DFT results

Task: estimate the DFT-PBEsol result for rhombohedral Al2In2ScSb5 [R3m, rhombohedral].
Answer: unit cell volume (hexagonal axes, Z = 6) 1949 Å³

Task: estimate the vdW-DF-cx result for delta-WN [P-6m2].
Answer: unit cell volume (Z = 1) 20.43 Å³